Formula	Space group	Theory	Reflectance at 450 nm [%]	Reflectance at 550 nm [%]	Reflectance at 633 nm [%]	Reflectance at 650 nm [%]
Th2FeB10	Pbam, orthorhombic	r²SCAN	38	40	38	38